First-principles data

- KTeO3 (space group Fm-3m), gap: G0W0: the Bethe-Salpeter equation (on r2SCAN's bands) BSE binding energy of the lowest singlet exciton 0.117 eV, E(first bright exciton) − E(S$_1$) 0.000 meV, energy difference ΔE between the first non-dark singlet state and the lowest singlet state 0.000 meV, total oscillator strength per unit volume of the lowest-energy bright exciton 3.78 per nm³, oscillator strength of the first bright exciton along its strongest polarization direction 3.8 per nm³, singlet–triplet exchange splitting of the lowest exciton 46.3 meV
- ilmenite-type magnesium metastannate: the Bethe-Salpeter equation (on r2SCAN's bands) BSE binding energy of the lowest singlet exciton 0.356 eV, singlet–triplet exchange splitting of the lowest exciton 54.6 meV, oscillator strength of the first bright exciton along its strongest polarization direction 2.1 per nm³, total oscillator strength per unit volume of the lowest-energy bright exciton 1.43 per nm³, energy difference ΔE between the first non-dark singlet state and the lowest singlet state 0.000 meV, energy of the first bright exciton relative to the lowest singlet exciton 0.000 meV
- cesium dichlorobromide (space group #194): the Bethe-Salpeter equation (on r2SCAN's bands) BSE binding energy of the lowest singlet exciton 1.934 eV, singlet–triplet exchange splitting of the lowest exciton 568.0 meV, oscillator strength of the first bright exciton along its strongest polarization direction 40.3 per nm³, total oscillator strength per unit volume of the lowest-energy bright exciton 13.45 per nm³, energy difference ΔE between the first non-dark singlet state and the lowest singlet state 932 meV, energy of the first bright exciton relative to the lowest singlet exciton 1263 meV